DFT results

* ordered AlAs₀.₂Sb₀.₈ (R3m, no. 160), at 1.5 GPa: r²SCAN softest optical mode frequency at q = 0 (negative if unstable) 40.27 1/cm, κl,avg (300 K) 37.49 W/m·K, κL (⊥ c, 300 K) 41.44 W/m·K, average lattice thermal conductivity of the isotopically pure crystal at 300 K 38.31 W/m·K